{"formula": "BaNa3Ge3", "sg": "C2/m", "case": "spin-orbit: if heavy", "xc": "r²SCAN with the coupling to phonons", "Sommerfeld coefficient γ in r2SCAN, with any correction for spin-orbit coupling [mJ/(mol K²)]": 5.63}
{"formula": "Bi3O4Cl", "sg": "C2/c", "xc": "r2SCAN", "rms displacement at 298 K (Cl, a) [Å]": 0.181, "rms displacement at 298 K (Cl, b) [Å]": 0.160, "rms displacement at 298 K (Cl, c) [Å]": 0.153}
{"formula": "Mg3WO6", "sg": "R-3", "case": "(11-20) surface, ending in half a plane of Mg over O, from the bulk band edges", "xc": "HSE06", "surface electron affinity [eV]": 1.63}
{"formula": "AcMo3(BO3)4", "sg": "R32", "xc": "r²SCAN+U", "largest spin moment within a sphere [μB]": 1.75}
{"formula": "Pa2S5", "sg": "C2/c", "xc": "r2SCAN", "energy of formation [eV/atom]": -1.77}
{"formula": "PtCeBa2O6", "sg": "Fm-3m", "xc": "r2SCAN", "highest phonon frequency [cm-1]": 724, "mean phonon frequency [cm-1]": 284, "Debye temperature of the mean phonon frequency [K]": 545, "widest phonon gap [cm-1]": 155, "zero point energy [meV/atom]": 52.8, "isochoric specific heat at 298 K [J/(g K)]": 0.293}
{"formula": "BiLiCl4", "sg": "Cmmm", "xc": "r²SCAN+rVV10", "energy of formation [eV/atom]": -1.49}
{"formula": "Ag2SnAsSe2S2", "sg": "P1", "case": "2 + 2 superlattice", "xc": "PET-OMAD-S (machine-learned potential)", "energy of formation [eV/atom]": -0.18}